When PdAgAl2 intermetallic (Fm-3m) is calculated with r²SCAN, the N_4d(EF) of Pd in states/(eV·Pd atom) is 0.11, the N_4d(EF) of Ag in states/(eV·Ag atom) is 0.041 and the N_3p(EF) of Al in states/(eV·Al atom) is 0.23.
We ran r²SCAN on CaRhZn4 intermetallic (F-43m) and found that its N_3d(EF) of Ca in states/(eV·Ca atom) is 0.97, its N_4d(EF) of Rh in states/(eV·Rh atom) is 0.73 and its N_3d(EF) of Zn in states/(eV·Zn atom) is 0.011.
When Ca2Au2Sn3 intermetallic (C2/m) is calculated with r²SCAN, the N_3d(EF) of Ca in states/(eV·Ca atom) is 0.41, the N_5d(EF) of Au in states/(eV·Au atom) is 0.10, the N_5s(EF) of Sn in states/(eV·Sn atom) is 0.080 and the N_5p(EF) of Sn in states/(eV·Sn atom) is 0.50.
When La2Ru2Zn3 intermetallic (C2/m) is calculated with r²SCAN, the N_5d(EF) of La in states/(eV·La atom) is 0.42, the N_4f(EF) of La in states/(eV·La atom) is 0.095, the N_4d(EF) of Ru in states/(eV·Ru atom) is 0.86 and the N_3d(EF) of Zn in states/(eV·Zn atom) is 0.015.
When LaAg7Zn5 intermetallic (Imm2) is calculated with r²SCAN, the N_5d(EF) of La in states/(eV·La atom) is 1.29, the N_4f(EF) of La in states/(eV·La atom) is 0.099, the N_4d(EF) of Ag in states/(eV·Ag atom) is 0.047 and the N_3d(EF) of Zn in states/(eV·Zn atom) is 0.008.
When Ni5Si2P3 (Pbca) is calculated with r²SCAN, the N_3d(EF) of Ni in states/(eV·Ni atom) is 0.31, the N_3p(EF) of Si in states/(eV·Si atom) is 0.23 and the N_3p(EF) of P in states/(eV·P atom) is 0.20.
When the tantalum gallium silicide Ta5GaSi2 (I4/mcm) is calculated with r²SCAN, the N_5d(EF) of Ta in states/(eV·Ta atom) is 0.28, the N_4s(EF) of Ga in states/(eV·Ga atom) is 0.004, the N_4p(EF) of Ga in states/(eV·Ga atom) is 0.034 and the N_3p(EF) of Si in states/(eV·Si atom) is 0.052.
When NiRh6Pt5 intermetallic (Immm) is calculated with r²SCAN, the N_3d(EF) of Ni in states/(eV·Ni atom) is 1.26, the N_4d(EF) of Rh in states/(eV·Rh atom) is 1.56 and the N_5d(EF) of Pt in states/(eV·Pt atom) is 1.05.